First-principles data

When Ba5LaS6 [C2/m] is calculated with r²SCAN+rVV10, the states at the Fermi level is 0.23 per eV per atom.
When a random alloy of Ba1.3Ca0.7CuO3 [Immm] is calculated with DFT (r2SCAN), the mixing energy is 54.1 meV/atom, the interaction parameter is 0.713 eV per shared site, the net spin moment is 0.00 μB/atom, the density is 5.68 g/cm³ and the volume above Vegard's law is 1.2 %.
When Cs2CaMnF6 [P4/mmm, No. 123] is calculated with PBE+U, the calculated gap between filled and empty bands at the mesh's k-points, which can be wider than the band gap (0 if under 0.1 eV) is 4.79 eV.
When H at an interstitial site in Sr3Ga2O6 [I4/mmm, No. 139] is calculated with r²SCAN with HSE06 band edges, the transition level above valence band (+1/-1) is 1.98 eV and the transition level below conduction band (+1/-1) is 0.87 eV.
We ran DFT (r2SCAN) on Au7GaGe2 [Cmmm] and found that its interband ε2 (3 eV) is 12 and its interband ε2 (5 eV) is 5.9.
We ran MACE-MPA-0 (machine-learned potential) on CrIr2 [C2/m, No. 12] and found that its shear modulus (Hill average) is 170.7 GPa, its Young's modulus (Hill average) is 429.4 GPa, its Poisson's ratio (Hill average) is 0.258, its longitudinal speed of sound in a polycrystal is 5.409 km/s, its transverse speed of sound in a polycrystal is 3.090 km/s and its elastic Debye temperature is 429.2 K.
We ran r²SCAN+U on SrCr(AsO4)2 [C2/m] and found that its energy above hull is 50 meV/atom and its density is 4.36 g/cm³.
When Al2CN2O2 [P63/mmc, No. 194] is calculated with DFT-PBEsol (remark: without LO-TO splitting), the highest zone-center phonon is 2292 cm⁻¹.
When YAgSnS3 [Pnma] is calculated with hybrid DFT (HSE06), the calculated least direct gap is 1.83 eV, the calculated band gap with spin-orbit coupling is 1.80 eV and the calculated least direct gap with spin-orbit coupling is 1.82 eV.
When electron transport in LaMgCuP2 [P3m1, No. 156] is calculated with HSE06 + SOC, the Seebeck coefficient at 300 K (doping 1e+18 per cm³) is -542 μV/K, the Seebeck coefficient at 300 K (doping 1e+19 per cm³) is -346 μV/K, the Seebeck coefficient at 300 K (doping 1e+20 per cm³) is -163 μV/K and the Seebeck coefficient at 300 K (doping 1e+21 per cm³) is -63 μV/K.
When Ta2AlC on a 6H-SiC(0001) substrate is calculated with DFT (r2SCAN), the interface energy is 0.62 J/m².
When ScNi4Au [F-43m, No. 216] is calculated with DFT (r2SCAN), the interband ε2 (3 eV) is 10 and the interband ε2 (5 eV) is 7.4.
When lüneburgite (Mg3[BPO4(OH)3]2·6H2O) is calculated with r²SCAN+rVV10, the electron effective mass is 0.53 electron masses.
We ran DFT (r2SCAN) on Hf4C2SeS [P-6m2, No. 187] and found that its calculated band gap with spin-orbit coupling is 0.00 eV.
We ran DFT (r2SCAN) on Hf2PtS4Te2 [P3m1, No. 156] (remark: doubtful: it includes the strain energy of another functional's geometry) and found that its formation energy is -1.18 eV per atom.
When CaCl2·H2O [Pnma, No. 62] is calculated with r²SCAN+rVV10, the hole mass (along a) is 1.1 m_e, the hole mass (along b) is 3.9 m_e and the hole mass (along c) is 5.1 m_e.
When BaPtSn [C2/m] is calculated with DFT (r2SCAN), the shear modulus is 19.6 GPa, the Young's modulus is 49.8 GPa, the Poisson ratio is 0.27, the density is 8.51 g/cm³, the hydrostatic bulk modulus is 30.9 GPa and the universal anisotropy index is 2.6.
When Sc2SbTe [P63/mmc, No. 194] is calculated with DFT (r2SCAN), the bulk modulus is 69 GPa.
We ran r²SCAN + SOC on electron transport in Cs2Li2GeO4 [P-1, No. 2] and found that its Seebeck coefficient at 600 K (doping 1e+18 per cm³) is -475 μV/K, its Seebeck coefficient at 600 K (doping 1e+19 per cm³) is -280 μV/K and its Seebeck coefficient at 600 K (doping 1e+20 per cm³) is -112 μV/K.
We ran DFT (r2SCAN) on CaBi3O6 [R-3] and found that its root-mean-square Fermi velocity is 4.34 10⁵ m/s, its plasma frequency along a is 1.05 eV, its plasma frequency along b is 1.05 eV and its plasma frequency along c is 4.48 eV.
When Zr3NiO [Cmcm, No. 63] is calculated with DFT (r2SCAN), the superconducting gap is 0.44 meV, the gap spread is 60 %, the London penetration depth is 77 nm, the coherence length is 95 nm, the Sommerfeld coefficient with phonon enhancement is 12 mJ/(K² mol of formula units) and the states of both spins at Fermi level is 0.62 per eV per atom.
When Pu2Rh2In [P4/mbm, No. 127] is calculated with hybrid DFT (HSE06), the density of states within about 0.2 eV of the Fermi level is 0.362 states/eV per atom, the spin polarisation near the Fermi level is -2.56 % and the largest spin moment on one atom is 4.679 μB.
We ran r²SCAN+rVV10 on BaYAgTe3 [Cmcm, No. 63] and found that its gap slope with pressure is -52.5 meV/GPa, its calculated gap slope with log volume is 2.12 eV, its calculated least direct gap slope with log volume is 0.96 eV and its hydrostatic bulk modulus is 40.4 GPa.
When Li4Au2InAl [P-4m2, No. 115] is calculated with DFT (r2SCAN), the nearest neighbours (Au–Al) is 2.65 Å, the nearest neighbours (Li–Au) is 2.65 Å, the nearest neighbours (Li–Li) is 2.69 Å and the nearest neighbours (Li–In) is 2.80 Å.